Formula; Symmetry; Method; Result
half-Heusler PtHoSb; -; r²SCAN; "mean Bader basin volume V_Bader of Ho 16.2 Å3; mean Bader basin volume V_Bader of Pt 26.0 Å3; mean Bader basin volume V_Bader of Sb 28.1 Å3"
monoclinic Pd3MgAg4O8; C2/m, monoclinic; r²SCAN; "mean Bader basin volume V_Bader of Ag 19.2 Å3; mean Bader basin volume V_Bader of Mg 4.7 Å3; mean Bader basin volume V_Bader of Pd 11.7 Å3; mean Bader basin volume V_Bader of O 11.4 Å3"
monoclinic Al2Au4Ag3; C2/m, monoclinic; r²SCAN; "mean Bader basin volume V_Bader of Ag 17.2 Å3; mean Bader basin volume V_Bader of Au 21.3 Å3; mean Bader basin volume V_Bader of Al 7.7 Å3"
orthorhombic BeTlF3; Pnma, orthorhombic; r²SCAN; "mean Bader basin volume V_Bader of Tl 29.2 Å3; mean Bader basin volume V_Bader of Be 1.3 Å3; mean Bader basin volume V_Bader of F 15.5 Å3"
cubic Ni10GeB3; Fm-3m, cubic; r²SCAN; "mean Bader basin volume V_Bader of Ni 10.3 Å3; mean Bader basin volume V_Bader of Ge 13.2 Å3; mean Bader basin volume V_Bader of B 7.2 Å3"
monoclinic Ag2Ba6As; P21/c, monoclinic; r²SCAN; "mean Bader basin volume V_Bader of Ba 45.6 Å3; mean Bader basin volume V_Bader of Ag 59.4 Å3; mean Bader basin volume V_Bader of As 46.5 Å3"
monoclinic PaO5P; C2/c, monoclinic; r²SCAN; "mean Bader basin volume V_Bader of Pa 16.2 Å3; mean Bader basin volume V_Bader of P 2.8 Å3; mean Bader basin volume V_Bader of O 18.2 Å3"
hexagonal CuSc4C2S; P-6m2, hexagonal; r²SCAN; "mean Bader basin volume V_Bader of Sc 10.2 Å3; mean Bader basin volume V_Bader of Cu 24.1 Å3; mean Bader basin volume V_Bader of C 18.2 Å3; mean Bader basin volume V_Bader of S 23.2 Å3"
Ba4Rh2Ag5; P2/m; r²SCAN; "mean Bader basin volume V_Bader of Ba 27.8 Å3; mean Bader basin volume V_Bader of Rh 25.8 Å3; mean Bader basin volume V_Bader of Ag 28.8 Å3"
monoclinic SnAlPd6Ba2; C2/m, monoclinic; r²SCAN; "mean Bader basin volume V_Bader of Ba 27.0 Å3; mean Bader basin volume V_Bader of Pd 24.0 Å3; mean Bader basin volume V_Bader of Al 8.8 Å3; mean Bader basin volume V_Bader of Sn 23.3 Å3"
triclinic C13H21Cl2FN2Pd; P-1, triclinic; r2SCAN+rVV10; "mean Bader basin volume V_Bader of N 8.1 Å3; mean Bader basin volume V_Bader of H 6.3 Å3; mean Bader basin volume V_Bader of Pd 20.2 Å3; mean Bader basin volume V_Bader of C 9.6 Å3; mean Bader basin volume V_Bader of Cl 29.5 Å3; mean Bader basin volume V_Bader of F 16.8 Å3"
Ti2TaB; Cmcm; r²SCAN; "mean Bader basin volume V_Bader of Ti 10.7 Å3; mean Bader basin volume V_Bader of Ta 21.0 Å3; mean Bader basin volume V_Bader of B 14.3 Å3"